According to r2SCAN, monoclinic GdVOSe<sub>2</sub> in C2/m, monoclinic has a magnitude of the O quadrupole coupling constant of 1.35 MHz and a highest-frequency O NQR line of 0.384 MHz.
At the r²SCAN+U level, monoclinic Li<sub>2</sub>Mn<sub>2</sub>(SO<sub>4</sub>)<sub>3</sub> in C2/c, monoclinic shows a magnitude of the Mn quadrupole coupling constant of 12.9 MHz and a highest-frequency Mn NQR line of 3.52 MHz.
According to r²SCAN+rVV10, orthorhombic KHC<sub>4</sub>O<sub>4</sub>F<sub>2</sub> in Pbcm, orthorhombic has a magnitude of the H quadrupole coupling constant of 0.028 MHz, a highest-frequency H NQR line of 0.026 MHz, a V<sub>zz</sub> at the F nucleus of 28.0 ×10²¹ V/m² and an EFG asymmetry (F) of 0.19.
At the r2SCAN level, tetragonal CaAu<sub>4</sub>Ga<sub>4</sub> in P4<sub>2</sub>/nmc, tetragonal shows a magnitude of the Ga quadrupole coupling constant of 10.3 MHz and a highest-frequency Ga NQR line of 5.58 MHz.